Computed values

Formula & Symmetry & Theory & Result \\
\hline
CsCl-type MoTa & - & r²SCAN & unit cell volume (Z = 1) 33.30 Å³ \\
TiEu2N3H & Immm, #71 & r²SCAN & unit cell volume 178.2 Å³; number of formula units Z 2 \\
lanthanum aluminate & P-6m2, #187 & DFT-LDA & unit cell volume (Z = 1) 79.97 Å³ \\
wolframite-type indium vanadate & P2/c, #13 & r²SCAN & unit cell volume 131.8 Å³; number of formula units Z 2 \\
CdMgSr2 & Fm-3m, #225 & r²SCAN & unit cell volume (16 atoms) 556.3 Å³ \\
CdNaKO2 & C2/m, #12 & r²SCAN & unit cell volume 357.4 Å³; number of atoms in the cell 20 \\
γ-CuI & F-43m & GGA-PBEsol & unit cell volume 210.0 Å³; number of formula units Z 4 \\
lanthanum dititanate & C2/m, #12 & GGA-PBEsol & unit cell volume (22 atoms) 357.1 Å³ \\
chromia & R-3, #148 & PBE+U & unit cell volume (hexagonal axes, 60 atoms) 625.2 Å³ \\
zinc silicon nitride & R3m, #160 & PET-OMat-S+D3(BJ) (machine-learned potential) & unit cell volume (hexagonal axes) 125.9 Å³; number of formula units Z 3; volume per atom 10.49 Å³ \\
GaNaFr2F6 & Fm-3m, #225 & r2SCAN+D4+SOC & unit cell volume 681.3 Å³; number of formula units Z 4 \\
GaScRa2O5 & Imma, #74 & r²SCAN & unit cell volume (Z = 4) 575.3 Å³ \\
Nb2Ba2O7 & Cmcm, #63 & r2SCANh & unit cell volume (Z = 4) 641.5 Å³ \\
NbCaLi2F8 & I-4, #82 & r²SCAN & unit cell volume (24 atoms) 268.6 Å³ \\
α-titanium trichloride & - & DFT-LDA & unit cell volume (hexagonal axes, Z = 6) 490.9 Å³ \\
sodium hexafluoroiridate(IV) & P-31m, #162 & HISS & unit cell volume 120.7 Å³; number of formula units Z 1 \\
ZnTi2N & Cmcm, #63 & r²SCAN & unit cell volume (16 atoms) 201.3 Å³; volume per atom 12.58 Å³ \\
Mg3S2 & R32, #155 & SevenNet-l3i5 (machine-learned potential) & unit cell volume (hexagonal axes) 327.2 Å³; number of atoms in the cell 15 \\
KNaSeF6 & P21/m & r²SCAN & unit cell volume (Z = 2) 297.2 Å³; volume per atom 16.51 Å³ \\
Os2TaMg & P4/mmm, #123 & MS0 & unit cell volume 60.87 Å³; number of formula units Z 1; volume per atom 15.22 Å³ \\
Pt8Au & Immm & GGA-PBEsol & unit cell volume (Z = 2) 273.0 Å³ \\
Tl4RhCs3 & Cccm, #66 & r²SCAN & unit cell volume (Z = 4) 1253 Å³; volume per atom 39.15 Å³ \\
PbSn2MgO4 & I4mm, #107 & PBE+D3(BJ) & unit cell volume 289.3 Å³; number of formula units Z 2 \\
GaGeSb & R-3m, #166 & r²SCAN & unit cell volume (hexagonal axes, 18 atoms) 484.7 Å³; volume per atom 26.93 Å³ \\